Calculated properties

AuCuSe$_4$ (P2$_1$/m), Se-site F, 2e Wyckoff site, (x, y, z) = (0.65, 0.25, 0.07) by r2SCAN with HSE06 band edges => (+/0) CTL above the VBM 0.47 eV, donor ionization energy (+/0) 0.02 eV
CdCsHoTe$_3$ (Cmcm), Te-site N, crystallographic site 8f, atomic coordinates (0, 0.38, 0.54) by DFT-HSE06 (remark: 4f levels left out) => (+/-) CTL above the VBM 0.41 eV, (+/-) CTL below the CBM 1.78 eV
pyrope (Al$_2$Mg$_3$O$_{12}$Si$_3$), Mg-on-Al antisite by r2SCAN with HSE06 band edges (remark: further charges may be stable) => acceptor ionization energy (0/-) 1.59 eV, (0/-) CTL below the CBM 5.47 eV
orthorhombic yttrium cobaltite, Co interstitial by r2SCAN with HSE06 band edges (remark: further charges may be stable) => (3+/2+) CTL above the VBM 0.33 eV, (3+/2+) CTL below the CBM 2.84 eV, (2+/+) CTL above the VBM 2.19 eV, (2+/+) CTL below the CBM 0.98 eV